Calculated properties

r2SCAN+DMFT at 600 K with a fixed double counting gives Zr3Ta14Mn13 (space group P4/mmm) (double counting: fixed, bands: r2scan, kelvin: 600) a minimum of the magnetic-ion character at the VBM and at the CBM (DMFT, 0 if gapless or if the gap is set by a wide band) of 0.00 % and an electronic heat capacity coefficient by DMFT of 30 mJ/(mol K²).
PBEsol+DMFT at 600 K with a fixed double counting gives V3Mn2Fe (space group #65) a minimum of the magnetic-ion character at the VBM and at the CBM (DMFT, 0 if gapless or if the gap is set by a wide band) of 0.00 % and an electronic heat capacity coefficient by DMFT of 30 mJ/(mol K²).
r2SCAN+DMFT at 600 K with a fixed double counting predicts that Fe3CuAl4 (space group #139) (double counting: fixed, bands: r2scan, kelvin: 600) has a minimum of the magnetic-ion character at the VBM and at the CBM (DMFT, 0 if gapless or if the gap is set by a wide band) of 0.00 % and an electronic heat capacity coefficient by DMFT of 32 mJ/(mol K²).
r2SCAN+DMFT at 600 K predicts that TiNb2O6 (space group P321) has a minimum of the magnetic-ion character at the VBM and at the CBM (DMFT, 0 if gapless or if the gap is set by a wide band) of 0.00 % and an electronic heat capacity coefficient by DMFT of 33.3 mJ/(mol K²).
PBEsol+DMFT at 600 K with a fixed double counting predicts that TiNbIr2 (space group P4/mmm) has a minimum of the magnetic-ion character at the VBM and at the CBM (DMFT, 0 if gapless or if the gap is set by a wide band) of 0.00 % and an electronic heat capacity coefficient by DMFT of 3.68 mJ/(mol K²).
PBEsol+DMFT at 600 K with a fixed double counting predicts that Hf3Fe2Si3 (space group #63) (double counting: fixed, bands: pbesol, kelvin: 600) has a minimum of the magnetic-ion character at the VBM and at the CBM (DMFT, 0 if gapless or if the gap is set by a wide band) of 0.00 % and an electronic heat capacity coefficient by DMFT of 18.56 mJ/(mol K²).
PBEsol+DMFT at 600 K with a fixed double counting predicts that Ti2VGa (space group P-6m2) has a minimum of the magnetic-ion character at the VBM and at the CBM (DMFT, 0 if gapless or if the gap is set by a wide band) of 0.00 % and an electronic heat capacity coefficient by DMFT of 5.6 mJ/(mol K²).
PBEsol+DMFT at 600 K with a fixed double counting predicts that Cr4AlGeC2 (space group P-6m2) has a minimum of the magnetic-ion character at the VBM and at the CBM (DMFT, 0 if gapless or if the gap is set by a wide band) of 0.00 % and an electronic heat capacity coefficient by DMFT of 26.368 mJ/(mol K²).